DFT results

## barium nickel copper antimonide (BaNiCuSb₂) (space group I4̄m2, no. 119)
r²SCAN results
DOS(EF) (with SOC): 0.37 per eV per atom

## hafnium tungsten silicide (Hf₂WSi₂) (space group P4/mbm, no. 127)
r²SCAN results
DOS(EF) (with SOC): 0.20 per eV per atom
cohesive energy Ec including the spin-orbit interaction: 6.54 eV atom⁻¹

## intermetallic Ce₆PuCoSn₂ (space group Fm3̄m, no. 225)
r²SCAN results
DOS(EF) (with SOC): 0.57 per eV per atom

## cesium gold iodide (Cs₃Au₂I₇) (space group I4/mmm, no. 139)
r2SCAN+rVV10 results
DOS(EF) (with SOC): 0.15 per eV per atom